Computed values

Calculations on Ga₂La₅Te₂ (space group Cmce, orthorhombic) with r2SCAN+rVV10 yield a states at Fermi level with spin-orbit coupling of 0.57 per eV per atom.
Calculations on Au₂LaY (space group P4/mmm, tetragonal) with r²SCAN yield a states at Fermi level with spin-orbit coupling of 0.60 per eV per atom.
With r²SCAN, we obtain for MgNi₉Ta₂ (space group P4/mmm, tetragonal) a states at Fermi level with spin-orbit coupling of 0.13 per eV per atom and a cohesive energy with spin-orbit coupling of 5.09 eV/atom.
Calculations on Au₄Ca₅Ga (space group P4/mmm, tetragonal) with r²SCAN yield a states at Fermi level with spin-orbit coupling of 0.60 per eV per atom.
With r²SCAN, we obtain for Al₆AuBa (space group P4/mmm, tetragonal) a states at Fermi level with spin-orbit coupling of 0.24 per eV per atom.
Calculations on La₂N₅TaV (space group P2₁, monoclinic) with r²SCAN yield a states at Fermi level with spin-orbit coupling of 0.09 per eV per atom and a cohesive energy with spin-orbit coupling of 6.34 eV/atom.
Calculations on Ni₁₂Sb₃Zn (space group P4/mmm, tetragonal) with r²SCAN yield a states at Fermi level with spin-orbit coupling of 0.63 per eV per atom.
With r²SCAN, we obtain for IrMg₂Pd (space group P4/mmm, tetragonal) a states at Fermi level with spin-orbit coupling of 0.29 per eV per atom.
With r²SCAN, we obtain for Lu₂PtSi (space group Amm2, orthorhombic) a states at Fermi level with spin-orbit coupling of 0.56 per eV per atom and a cohesive energy with spin-orbit coupling of 5.65 eV/atom.
Calculations on KRa4F10 (space group I4/m) with r²SCAN yield a states at Fermi level with spin-orbit coupling of 1.00 per eV per atom.
Calculations on As₂Sc₆Se₃Sn (space group C2/m, monoclinic) with r²SCAN yield a states at Fermi level with spin-orbit coupling of 0.37 per eV per atom.
With r²SCAN, we obtain for PdPt₂Sr₈ (space group C2/m, monoclinic) a states at Fermi level with spin-orbit coupling of 0.50 per eV per atom.
With r²SCAN, we obtain for NPtTi₂V (space group P4/mmm, tetragonal) a states at Fermi level with spin-orbit coupling of 0.33 per eV per atom and a cohesive energy with spin-orbit coupling of 6.02 eV/atom.
With r²SCAN, we obtain for AlSn₃Sr₂Zn₄ (space group P4̄m2, tetragonal) a states at Fermi level with spin-orbit coupling of 0.22 per eV per atom.
With r2SCAN+rVV10, we obtain for HfK₄Pu₃S₈ (space group R3̄m, rhombohedral) a states at Fermi level with spin-orbit coupling of 0.78 per eV per atom.
Calculations on AuCu₂Y₅ (space group I4/mcm, tetragonal) with r²SCAN yield a states at Fermi level with spin-orbit coupling of 1.03 per eV per atom.
With r²SCAN, we obtain for Au₃Cu₆Pt (space group P2₁/m, monoclinic) a states at Fermi level with spin-orbit coupling of 0.30 per eV per atom.
Calculations on BaRh₃Sn₂ (space group P6/mmm, hexagonal) with r²SCAN yield a states at Fermi level with spin-orbit coupling of 0.35 per eV per atom.
Calculations on Sn₁₃Y₅ (space group Immm, orthorhombic) with r²SCAN yield a states at Fermi level with spin-orbit coupling of 0.36 per eV per atom.
Calculations on BPt₂Rh₄Zr₂ (space group I4/mmm, tetragonal) with r²SCAN yield a states at Fermi level with spin-orbit coupling of 0.55 per eV per atom and a cohesive energy with spin-orbit coupling of 6.36 eV/atom.
Calculations on Sc12Mg3Hf (space group P4/mmm) with r²SCAN yield a states at Fermi level with spin-orbit coupling of 0.94 per eV per atom and a cohesive energy with spin-orbit coupling of 3.66 eV/atom.
Calculations on Ba₂Bi₄NiRh (space group Amm2, orthorhombic) with r2SCAN+rVV10 yield a states at Fermi level with spin-orbit coupling of 0.43 per eV per atom.
Calculations on AgCa₂Ga₄Pt₃ (space group P4̄m2, tetragonal) with r²SCAN yield a states at Fermi level with spin-orbit coupling of 0.49 per eV per atom.
Calculations on MnO₈Pb₂Sb (space group C2/m, monoclinic) with r²SCAN yield a states at Fermi level with spin-orbit coupling of 0.07 per eV per atom.